r2SCAN+rVV10 gives monoclinic Ag2Sn3Te4 in #12 a m_e* of 0.13 m_0.
r2SCAN+U gives monoclinic Cr2PaNpO8 in #5 a m_e* of 34.00 m_0.
r2SCAN+rVV10 gives monoclinic SrSn2Br6·5H2O in #15 a m_e* of 1.80 m_0.
DFT (r2SCAN) predicts that cubic Ba2NdSbO6 in #225 has a m_e* of 0.40 m_0.
DFT (r2SCAN) predicts that orthorhombic CdBeS2 in #33 has a m_e* of 0.31 m_0.
r2SCAN+U predicts that rhombohedral Na4AlCr3O8 in #166 has a m_e* of 1.80 m_0.
DFT (r2SCAN) predicts that monoclinic MnPaP2N6 in #15 has a m_e* of 3.90 m_0.
r2SCAN+U+rVV10 predicts that monoclinic MnAlCl6 in #5 has a m_e* of 2.90 m_0.
r2SCAN+U gives monoclinic Sr3LaCr2Mo2O12 in #6 a m_e* of 0.86 m_0.
r2SCAN+U predicts that rhombohedral MgFe2PaO6 in #146 has a m_e* of 6.20 m_0.
DFT (r2SCAN) gives FeCr2Se4 in C2/m a m_e* of 11.00 m_0.
r2SCAN+rVV10 predicts that triclinic ZnGaAlTe3Se in #1 has a m_e* of 0.44 m_0.
mTASK predicts that rhombohedral InGaAl5N7 in #160 has a m_e* of 0.40 m_0.
hybrid DFT (HSE06) predicts that NaFeAlH6 in P312 (-1.5% biaxial strain in the (0001) plane) has a m_e* of 1.09 m_0.
r2SCAN+rVV10 predicts that SiBr2Cl2 in C2/c has a m_e* of 0.82 m_0.
r2SCAN+rVV10 predicts that triclinic C9H15NO2 in #1 has a m_e* of 5.40 m_0.
r2SCAN+rVV10 predicts that monoclinic K2SrPaSe4 in #10 has a m_e* of 6.30 m_0.
r2SCAN+rVV10 gives orthorhombic BaMgS2 in #63 a m_e* of 0.49 m_0.
DFT-PBEsol predicts that Ba2ScBiPb2O9 in Cmmm (on the lattice of Ba2ScBiTi2O9) has a m_e* of 0.45 m_0.
r2SCAN+D3(BJ) predicts that monoclinic C5H5Cl3Ti in #11 (at 2 GPa) (remark: doubtful) has a m_e* of 3.51 m_0.
WC predicts that trigonal CsCaBiBr6 in #162 has a m_e* of 1.25 m_0.
r2SCAN+rVV10 predicts that Na5TaS4Br2 in Amm2 has a m_e* of 1.60 m_0.
r2SCAN+rVV10 gives tetragonal C12H16AgClN4O6 in #114 a m_e* of 8.80 m_0.
r2SCAN+rVV10 predicts that monoclinic CH6N8O5 in #11 has a m_e* of 27.00 m_0.